DFT results

cubic Ac₂CoAlO₆ in Fm3̄m, No. 225, temperature: 300 | r2SCAN+U | r2SCAN+U BTE 4ph share of heat-carrying phonon scattering at T = 300 K: 5 % | phonon mean free path at 50% cumulative lattice thermal conductivity at 300 K (BTE, r2SCAN+U): 37.3 nm